{"formula": "Hf-Ru-Sn compound HfRu4Sn3", "sg": "No. 139", "xc": "r2SCAN meta-GGA", "electronic DOS at the Fermi energy [per eV per atom]": 0.21}